First-principles data

According to DFT-r2SCAN, Mn4Fe8Ru2Si4Bi5 (Cmmm) has a maximum magnetic moment on an individual atom of 3.43 Bohr magnetons, a magnetisation μ0M of 1.10 T, a spin polarization ratio at the Fermi energy (absolute value) of 37 % and a min(E_non-FM) − EFM of 33 meV per magnetic atom.
Experimentally, MgFe2O4 (magnesioferrite, Fd-3m) has a saturation magnetisation of 0.138 T. Experimentally, MgFe2O4 (spinel, Fd-3m) has an ordered moment of 2.48 μB (for Fe, Fe3+ on octahedral B site, 14 mol% Mg on A sites, neutron diffraction). At the DFT-r2SCAN level, MgFe2O4 (magnesium ferrite) (C2221) shows a maximum magnetic moment on an individual atom of 3.80 Bohr magnetons, a magnetisation μ0M of 0.00 T and a min(E_non-FM) − EFM of -324 meV per magnetic atom.
At the DFT-r2SCAN level, Mn3FeB2 (manganese iron boride) (Fmm2) shows a maximum magnetic moment on an individual atom of 2.79 Bohr magnetons, a magnetisation μ0M of 0.00 T, a spin polarization ratio at the Fermi energy (absolute value) of 0.00 % and a min(E_non-FM) − EFM of -7 meV per magnetic atom.
At the DFT-r2SCAN level, Co2Pt6BeSi3 (cobalt platinum beryllium silicide) (F-43m) shows a maximum magnetic moment on an individual atom of 1.11 Bohr magnetons, a magnetisation μ0M of 0.00 T, a spin polarization ratio at the Fermi energy (absolute value) of 0.00 % and a min(E_non-FM) − EFM of -25 meV per magnetic atom.
According to r2SCAN+rVV10, Zn2CuCoMgAs3 (P-3m1) has a maximum magnetic moment on an individual atom of 1.76 Bohr magnetons, a magnetisation μ0M of 0.00 T, a spin polarization ratio at the Fermi energy (absolute value) of 0.00 % and a min(E_non-FM) − EFM of -25 meV per magnetic atom.
At the DFT-r2SCAN level, Ti3Mo18Re6Se32 (titanium molybdenum rhenium selenide) (P1) shows a maximum magnetic moment on an individual atom of 0.78 Bohr magnetons.
At the r2SCAN+U level, Nd2MnPtO6 (neodymium manganese platinum oxide) (P21/c) (remark: 4f moments left out) shows a maximum magnetic moment on an individual atom of 4.06 Bohr magnetons, a magnetisation μ0M of 0.00 T and a min(E_non-FM) − EFM of -25 meV per magnetic atom.
At the DFT-r2SCAN level, Fe2NiB (iron nickel boride) (Pnma) shows a maximum magnetic moment on an individual atom of 2.51 Bohr magnetons, a magnetisation μ0M of 1.55 T, a spin polarization ratio at the Fermi energy (absolute value) of 36 % and a min(E_non-FM) − EFM of 109 meV per magnetic atom.